Calculated properties

* Cs3Nb9Sb7 (Amm2, #38): r2SCAN+rVV10 density 6.66 g/cm³, energy above competing phases 96 meV/atom, cohesive energy 4.72 eV/atom, states at Fermi level 0.41 per eV per atom